Calculated properties

Within r2SCAN and r2SCAN+rVV10, Cd3BeTe4 (#121) is found to have a highest longitudinal-optic (LO) polar mode frequency of 429 cm^-1.